## rhombohedral Y₅Sc₃Sb₈ (space group R3̄m, #166)
r2SCAN+rVV10 results
unit cell volume (hexagonal axes, 48 atoms): 1340 Å³
volume per atom: 27.92 Å³

## monoclinic Ga₂PAs (space group Cm, #8)
PBEsol results
unit cell volume: 512.4 Å³
number of formula units Z: 6
volume per atom: 21.35 Å³

## orthorhombic Fe₃Cu₅ (space group Pmm2, #25)
EAM (force field) results
unit cell volume (8 atoms): 94.99 Å³

## rhombohedral Cu₂Cd₃P₁₀ (space group R3m, #160)
r2SCAN results
unit cell volume (hexagonal axes, 45 atoms): 869.8 Å³

## tetragonal Hf₄CuP (space group P4/mcc, #124)
MACE-MPA-0 (machine-learned potential) results
unit cell volume (Z = 2): 221.9 Å³

## trigonal Hf₅Pb₂C₄ (space group P3̄m1, #164)
r2SCAN results
unit cell volume: 186.6 Å³
number of formula units Z: 1
volume per atom: 16.96 Å³

## face-centered cubic lithium
MS2 results
remark: doubtful: the k-mesh, or the interpolation on it, may be too coarse
unit cell volume (4 atoms): 79.76 Å³

## RbCdIrBr4Cl2 (space group C2)
PBEsol results
unit cell volume: 578.8 Å³
number of atoms in the cell: 18